DFT results

kyawthuite (bismuth antimonate), electron transport; r²SCAN + spin-orbit coupling; 300 K Seebeck coefficient when doped to 1e+18 carriers per cubic centimeter -523 μV K⁻¹; 300 K Seebeck coefficient when doped to 1e+19 carriers per cubic centimeter -326 μV K⁻¹; 300 K Seebeck coefficient when doped to 1e+20 carriers per cubic centimeter -141 μV K⁻¹; 300 K Seebeck coefficient when doped to 1e+21 carriers per cubic centimeter -31 μV K⁻¹
AgScCr2O8 (space group I-4m2), electrons; r²SCAN + spin-orbit coupling (remark: The undoped crystal's own electrons and holes change the coefficient by 10 μV/K or more up to 10¹⁹ per cm³ at 900 K, and the second set's often at heavier doping and lower temperature too. Those values hang on the gap, and on giving electrons and holes the same relaxation time. r2SCAN usually makes a gap too narrow. HSE06 gives these bands a gap of 1.73 eV); 300 K Seebeck coefficient when doped to 1e+18 carriers per cubic centimeter -537 μV K⁻¹; 300 K Seebeck coefficient when doped to 1e+19 carriers per cubic centimeter -340 μV K⁻¹; 300 K Seebeck coefficient when doped to 1e+20 carriers per cubic centimeter -158 μV K⁻¹; 300 K Seebeck coefficient when doped to 1e+21 carriers per cubic centimeter -43 μV K⁻¹
CuScHfSe₄ (space group Imma, #74), electron transport; r²SCAN + spin-orbit coupling (remark: The undoped crystal's own electrons and holes change the coefficient by 10 μV/K or more up to 10¹⁹ per cm³ at 300 K, up to 10¹⁹ at 600 K and up to 10²⁰ at 900 K, and the second set's often at heavier doping and lower temperature too. Those values hang on the gap, and on giving electrons and holes the same relaxation time. r2SCAN usually makes a gap too narrow. HSE06 gives these bands a gap of 0.47 eV); 300 K Seebeck coefficient when doped to 1e+18 carriers per cubic centimeter -33 μV K⁻¹; 300 K Seebeck coefficient when doped to 1e+19 carriers per cubic centimeter -103 μV K⁻¹; 300 K Seebeck coefficient when doped to 1e+20 carriers per cubic centimeter -47 μV K⁻¹
rock-salt SnTe (space group Fm-3m), holes; HSE06 + spin-orbit coupling; 300 K Seebeck coefficient when doped to 1e+18 carriers per cubic centimeter 166 μV K⁻¹; 300 K Seebeck coefficient when doped to 1e+19 carriers per cubic centimeter 87 μV K⁻¹; 300 K Seebeck coefficient when doped to 1e+20 carriers per cubic centimeter 58 μV K⁻¹
Cs₂LiY(BH₄)₆ (space group Fm3̄, #202), holes; r²SCAN + spin-orbit coupling; 300 K Seebeck coefficient when doped to 1e+18 carriers per cubic centimeter 682 μV K⁻¹; 300 K Seebeck coefficient when doped to 1e+19 carriers per cubic centimeter 484 μV K⁻¹; 300 K Seebeck coefficient when doped to 1e+20 carriers per cubic centimeter 289 μV K⁻¹; 300 K Seebeck coefficient when doped to 1e+21 carriers per cubic centimeter 117 μV K⁻¹
CaGaO(BO₃) (space group Ccc2, #37), electron transport; HSE06 + spin-orbit coupling; 300 K Seebeck coefficient when doped to 1e+18 carriers per cubic centimeter -407 μV K⁻¹; 300 K Seebeck coefficient when doped to 1e+19 carriers per cubic centimeter -216 μV K⁻¹; 300 K Seebeck coefficient when doped to 1e+20 carriers per cubic centimeter -70 μV K⁻¹
Sr₂WO₅ (space group Pnma, #62), electron transport; r²SCAN + spin-orbit coupling; 300 K Seebeck coefficient when doped to 1e+18 carriers per cubic centimeter -681 μV K⁻¹; 300 K Seebeck coefficient when doped to 1e+19 carriers per cubic centimeter -483 μV K⁻¹; 300 K Seebeck coefficient when doped to 1e+20 carriers per cubic centimeter -285 μV K⁻¹; 300 K Seebeck coefficient when doped to 1e+21 carriers per cubic centimeter -89 μV K⁻¹
spinel-type HgAl₂Se₄, electron transport; HSE06 + spin-orbit coupling; 300 K Seebeck coefficient when doped to 1e+18 carriers per cubic centimeter -182 μV K⁻¹; 300 K Seebeck coefficient when doped to 1e+19 carriers per cubic centimeter -56 μV K⁻¹
barium hexafluorozirconate (space group Cmme, #67), electron transport; HSE06 + spin-orbit coupling (remark: The electrons are so heavy that they may hop rather than move in bands, which the calculation assumes); 300 K Seebeck coefficient when doped to 1e+18 carriers per cubic centimeter -763 μV K⁻¹; 300 K Seebeck coefficient when doped to 1e+19 carriers per cubic centimeter -564 μV K⁻¹; 300 K Seebeck coefficient when doped to 1e+20 carriers per cubic centimeter -366 μV K⁻¹; 300 K Seebeck coefficient when doped to 1e+21 carriers per cubic centimeter -168 μV K⁻¹
W₂MoTe₄Se₂ (space group P3m1, #156), holes; r²SCAN + spin-orbit coupling (remark: The undoped crystal's own electrons and holes change the coefficient by 10 μV/K or more up to 10¹⁸ per cm³ at 300 K, up to 10¹⁹ at 600 K and up to 10²⁰ at 900 K, and the second set's often at heavier doping and lower temperature too. Those values, of which some even have their sign reversed, hang on the gap, and on giving electrons and holes the same relaxation time. r2SCAN usually makes a gap too narrow. HSE06 gives these bands a gap of 0.38 eV); 300 K Seebeck coefficient when doped to 1e+18 carriers per cubic centimeter 300 μV K⁻¹; 300 K Seebeck coefficient when doped to 1e+19 carriers per cubic centimeter 226 μV K⁻¹; 300 K Seebeck coefficient when doped to 1e+20 carriers per cubic centimeter 54 μV K⁻¹; 300 K Seebeck coefficient when doped to 1e+21 carriers per cubic centimeter 29 μV K⁻¹
Mg₆Se₅S (space group C2/m, #12), holes; HSE06 + spin-orbit coupling; 300 K Seebeck coefficient when doped to 1e+18 carriers per cubic centimeter 549 μV K⁻¹; 300 K Seebeck coefficient when doped to 1e+19 carriers per cubic centimeter 355 μV K⁻¹; 300 K Seebeck coefficient when doped to 1e+20 carriers per cubic centimeter 181 μV K⁻¹; 300 K Seebeck coefficient when doped to 1e+21 carriers per cubic centimeter 68 μV K⁻¹
Ge₅As₂Te₈ (space group P3̄m1, #164), holes; HSE06 + spin-orbit coupling; 300 K Seebeck coefficient when doped to 1e+18 carriers per cubic centimeter 224 μV K⁻¹; 300 K Seebeck coefficient when doped to 1e+19 carriers per cubic centimeter 99 μV K⁻¹
Ag₃Hg₂In₃Te₈ (space group P4̄, #81), electron transport; HSE06 + spin-orbit coupling; 300 K Seebeck coefficient when doped to 1e+18 carriers per cubic centimeter -145 μV K⁻¹; 300 K Seebeck coefficient when doped to 1e+19 carriers per cubic centimeter -48 μV K⁻¹
MgInGaF6 (space group P312), holes; HSE06 + spin-orbit coupling; 300 K Seebeck coefficient when doped to 1e+18 carriers per cubic centimeter 616 μV K⁻¹; 300 K Seebeck coefficient when doped to 1e+19 carriers per cubic centimeter 419 μV K⁻¹; 300 K Seebeck coefficient when doped to 1e+20 carriers per cubic centimeter 228 μV K⁻¹; 300 K Seebeck coefficient when doped to 1e+21 carriers per cubic centimeter 84 μV K⁻¹
Ba₃Mg₂Cu₂Sb₄ (space group P3̄m1, #164), holes; HSE06 + spin-orbit coupling; 300 K Seebeck coefficient when doped to 1e+18 carriers per cubic centimeter 313 μV K⁻¹; 300 K Seebeck coefficient when doped to 1e+19 carriers per cubic centimeter 136 μV K⁻¹; 300 K Seebeck coefficient when doped to 1e+20 carriers per cubic centimeter 35 μV K⁻¹
ordered Mg₀.₇₅Cd₀.₂₅Se (space group P4̄3m, #215), holes; HSE06 + spin-orbit coupling; 300 K Seebeck coefficient when doped to 1e+18 carriers per cubic centimeter 576 μV K⁻¹; 300 K Seebeck coefficient when doped to 1e+19 carriers per cubic centimeter 379 μV K⁻¹; 300 K Seebeck coefficient when doped to 1e+20 carriers per cubic centimeter 193 μV K⁻¹; 300 K Seebeck coefficient when doped to 1e+21 carriers per cubic centimeter 68 μV K⁻¹